Computed values

crystal  symmetry  functional  result
TaVMoO8  Cm, monoclinic  DFT-PBEsol  cell volume V (Z = 2) 291.4 Å³; volume per atom 13.25 Å³
CuAl  P63/mmc, hexagonal  DFT-r2SCAN  cell volume (Z = 2) 53.38 Å³
Sr3N2  R-3c, rhombohedral  r2SCANh  volume of the conventional unit cell (hexagonal axes) 676.1 Å³; number of atoms in the cell 30
Bi2STe2  P2/m, monoclinic  BEEF-vdW  unit cell volume (10 atoms) 349.9 Å³
TlTa2S4  P-6m2, hexagonal  r2SCAN+rVV10  unit-cell volume (14 atoms) 309.8 Å³
Li2Ba3Pb5  Immm, orthorhombic  DFT-r2SCAN  volume of the unit cell 685.4 Å³; number of formula units Z 2
barium monoferrite (BaFe2S4)  -  DFT-r2SCAN  unit cell volume 321.6 Å³; number of atoms in the cell 14
NaLiNi2F6  Pc, monoclinic  DFT-r2SCAN  volume of the conventional unit cell 217.0 Å³; number of atoms in the cell 20
Sc2InN3  P-3m1, trigonal  PET-OMat-S (machine-learned potential)  unit cell volume (6 atoms) 72.15 Å³
SrPb2Se3  Immm  OFR2  cell volume V (12 atoms) 348.7 Å³
AgAu2  I4/mcm, tetragonal  SevenNet-0 (machine-learned potential)  cell volume 228.2 Å³; number of formula units Z 4; volume per atom 19.02 Å³
Hf3Nb2N5  C2/m, monoclinic  PET-OMAD-S (machine-learned potential)  volume of the conventional unit cell (Z = 2) 221.3 Å³
EuGe2-type CaSi2  -  DFT-r2SCAN  unit cell volume 64.29 Å³; number of formula units Z 1
Co2NiSi6  P-3m1, trigonal  DFT (LDA)  unit cell volume 111.6 Å³; number of formula units Z 1; volume per atom 12.40 Å³
BaAg2ZrTe4  Cmm2, orthorhombic  vdW-DF-C09  cell volume V 507.0 Å³; number of formula units Z 2; volume per atom 31.69 Å³
TiAu2  I4/mmm  DFT (LDA)  unit cell volume 96.47 Å³; number of atoms in the cell 6; volume per atom 16.08 Å³
Co2AuIn  P4/mmm, tetragonal  DFT (LDA)  unit cell volume (Z = 1) 54.77 Å³; volume per atom 13.69 Å³
LiRhS2  P-3m1, trigonal  DFT-PBEsol  unit cell volume (Z = 1) 61.19 Å³
C6H8N2  P21/c, monoclinic  r2SCAN+D3(BJ)  unit cell volume (Z = 2) 273.0 Å³
Nb3SiC  Cmcm  PET-MAD-S 1.6 (machine-learned potential)  unit-cell volume 287.7 Å³; number of formula units Z 4
Ge2SSe  Pmn21, orthorhombic  rev-vdW-DF2  conventional cell volume 178.4 Å³; number of formula units Z 2
Lu4Te5S  Pm  DFT-PBEsol  cell volume V 306.8 Å³; number of atoms in the cell 10; volume per atom 30.68 Å³
V5RhIr4  P4/mmm, tetragonal  DFT-r2SCAN  cell volume V 136.8 Å³; number of atoms in the cell 10; volume per atom 13.68 Å³
Ag2Pd2SbAs  P4mm, tetragonal  HISS  unit cell volume (6 atoms) 107.9 Å³
MgVSe2  Pmma, orthorhombic  r2SCAN+rVV10  unit cell volume (Z = 2) 154.2 Å³
Cs2CdS2  Ibam, orthorhombic  r2SCAN+rVV10  unit cell volume (Z = 4) 684.8 Å³
CsCl-type RhIn  Pm-3m, cubic  SevenNet-0 (machine-learned potential)  volume of the conventional unit cell 34.07 Å³; number of atoms in the cell 2; volume per atom 17.04 Å³
Ta4GaGeC2  P-6m2, hexagonal  DFT-PBEsol  volume of the unit cell 111.7 Å³; number of formula units Z 1; volume per atom 13.97 Å³
BaYNiO4  I4mm  r2SCAN+U  unit-cell volume 184.4 Å³; number of formula units Z 2; volume per atom 13.17 Å³
CaIrO3  Cmcm, orthorhombic  DFT-r2SCAN  conventional cell volume (20 atoms) 226.0 Å³
ZrSnS2Se2  P-3m1, trigonal  HSE06+D3  unit cell volume (12 atoms) 297.8 Å³
ZrMoSiN  R3m, rhombohedral  MACE-MPA-0 (machine-learned potential)  conventional cell volume (hexagonal axes, Z = 3) 172.2 Å³